First-principles data

NaBaP (P-62m, hexagonal) by GW (G₀W₀@r2SCAN) -> calculated E_g 1.81 eV
zinc blende BeO by HSE -> calculated E_g 8.68 eV; vs observed: BeO (adamantine): band gap 10.5 eV (300 K)
FrAgS (Cmcm, orthorhombic) by r2SCAN+rVV10 -> calculated E_g 2.11 eV
Zr9Co7In14 (Fm-3m, cubic) by r²SCAN -> calculated E_g 0.00 eV
Cs2RbScF6(110) surface (Fm-3m, cubic), slab thickness = 13.2 Å by HSE -> calculated E_g 7.22 eV
Y2AuGe3 (Fmmm, orthorhombic) by r²SCAN -> calculated E_g 0.00 eV
Cu2Au3Zn3 (P-62m) by r²SCAN -> calculated E_g 0.00 eV
Ca2MnAlS5 (Cmc21, orthorhombic) by HSE -> calculated E_g 0.71 eV
C10H11NO4 (P-1, triclinic) by r2SCAN+rVV10 -> calculated E_g 2.89 eV
Ni5SbTe2 (I4/mmm, tetragonal) by HSE -> calculated E_g 0.00 eV
Sr2NiTiO6 (Fm-3m, cubic) by r2SCAN+U -> calculated E_g 0.55 eV
nitratine (NaNO3) (R-3c, rhombohedral) by HSE -> calculated E_g 5.16 eV
AlNbO4 (F-43m) by HISS -> calculated E_g 7.36 eV
L10 NiFe, shear strain of +2.25% between the [001] and [110] directions by HSE12s -> calculated E_g 0.00 eV
SiGe8C (R3m, rhombohedral) by GFN1-xTB (tight binding) -> calculated E_g 0.00 eV
IrSiTe(100) surface (P21/c, monoclinic), slab thickness = 5.8 Å by HSEsol -> calculated E_g 0.56 eV